First-principles data

## film of rhombohedral MoS2(0001) on NaInS2(10-14)
r2SCAN+rVV10 results
ideal work of separation: 0.32 J/m^2
minimum interfacial distance: 3.37 Å
interface dipole potential: 0.10 eV

## trirutile iron tellurate
r2SCAN+U and HSE06 results
highest polar LO phonon frequency: 774 cm⁻¹